Within r²SCAN, Cu₄Dy₃Ge₄ [Immm] is found to have a cell volume V (Z = 2) of 381.5 Å³.